Calculated properties

Task: estimate the r2SCAN+rVV10 result for C:H glass (59 at.% C and 41 at.% H, mass density 1.718 g cm⁻³) (remark: a learned potential made the glass; this method failed its lab check; its conductivities tend to be low).
Answer: vibrational thermal conductivity at 600 K in the Allen–Feldman model 1.33 W/mK